Calculations on SrFeRhO6 (strontium iron rhodium oxide) in P312, trigonal with r2SCAN+U yield a mean Bader basin volume V_Bader of Sr of 17.5 Å3, a mean Bader basin volume V_Bader of Fe of 6.3 Å3, a mean Bader basin volume V_Bader of Rh of 10.2 Å3 and a mean Bader basin volume V_Bader of O of 14.0 Å3.

With r2SCAN+rVV10, we obtain for C20H16N2 in P21, monoclinic a nearest-neighbour C–H distance of 1.08 Å, a distance between nearest carbon atoms of 1.36 Å and a nearest-neighbour C–N distance of 1.37 Å.

With DD-r2SCANH with spin-orbit coupling, we obtain for ε-gallium(II) telluride in P-6m2, hexagonal a DD-r²SCANH direct–fundamental gap difference E_g,dir − E_g of 0.31 eV.

With r2SCAN with HSE06 band edges, we obtain for wurtz-stannite HgCu2SiS4 a p-type limit of E_F − E_V of 0.16 eV and an n-type pinning energy below the conduction band minimum of 0.68 eV.

With r²SCAN, we obtain for Ta4Co3 intermetallic in P6/mmm, hexagonal a net magnetic moment μ of 0.00 μB/atom.

With r²SCAN, we obtain for ZnNaSH in R-3m, rhombohedral an ε(0) of 8.7.

With the Bethe-Salpeter equation for an X-ray absorption spectrum (on r2SCAN's bands), we obtain for Mg2Si3O8 in C2/m (remark: at one of O's 3 sites) a BSE absorption cross-section at the first O K-edge peak of 2.08 Mb.

Calculations on AcWN3 (actinium tungsten nitride) in R3c, rhombohedral with r2SCAN shifted to the HSE06 gap yield a calculated absorption edge offset above E_g of 0.78 eV, an optical absorption edge at 10 μm⁻¹ (direct transitions only) of 2.84 eV, a direct contribution to the absorption coefficient at 589 nm of 0.20 per μm and a maximum theoretical PV efficiency for a 0.5-micrometer-thick absorber (direct absorption only) of 11.6 %.

With r²SCAN, we obtain for Sr3Ce2PaN6 (strontium cerium protactinium nitride) in C2/m, monoclinic an rms vibrational amplitude of Sr in the a direction at 298 K of 0.084 Å, a root-mean-square displacement of strontium atoms along b at 298 K of 0.082 Å, a √⟨u_c²⟩ of Sr at 298 K of 0.077 Å, an rms vibrational amplitude of Ce in the a direction at 298 K of 0.063 Å, a root-mean-square displacement of cerium atoms along b at 298 K of 0.062 Å and a √⟨u_c²⟩ of Ce at 298 K of 0.073 Å.

Calculations on Au8Al2Si (gold aluminum silicide) in Immm, orthorhombic with r²SCAN (remark: elastically unstable) yield a C11 of 192 GPa, a C12 of 112 GPa, a C13 of 128 GPa, a C22 of 124 GPa, a C23 of 81.6 GPa and a C33 of 105 GPa.

Calculations on ordered Mg0.75Hg0.25S in P-43m, cubic with GLLB-SC yield a hole conductivity effective mass (directional harmonic mean) of 0.642 m_0.

Calculations on Sc2GaAl2 intermetallic in P4/mbm, tetragonal with r²SCAN yield a Sc 3d electron count per atom (filled states) of 1.9, a centroid of the occupied Sc 3d PDOS (E_F = 0) of -1.48 eV, a Ga 4s electron count per atom (filled states) of 1.0, a centroid of the occupied Ga 4s PDOS (E_F = 0) of -7.10 eV, a Ga 4p electron count per atom (filled states) of 2.6 and a centroid of the occupied Ga 4p PDOS (E_F = 0) of -3.03 eV.

Calculations on AlGa4As3Sb2 in Imm2, orthorhombic (under biaxial strain of +1.5% in the (100) plane) with MS-PBEl (remark: doubtful: the gap is so narrow that the bands may be crossed or inverted) yield a calculated band gap E_g of 0.13 eV.

Calculations on CsN2H5 in Pnma, orthorhombic with HSE yield an optical dielectric constant of 2.58, a n of 1.61, a birefringence of 0.098, a R (below E_g) of 0.054 and an electronic polarizability of 7.98 Å³ per formula unit.

With r²SCAN, we obtain for magnesium cobalt hydride in P4/nmm, tetragonal a C11 of 162 GPa, a C12 of 39.8 GPa, a C13 of 30.3 GPa, a C33 of 164 GPa, a C44 of 55.0 GPa and a C66 of 63.2 GPa.

Calculations on Sr2Bi2Te5 (strontium bismuth telluride) in P-3m1, trigonal with HSE yield a calculated band gap E_g of 1.08 eV.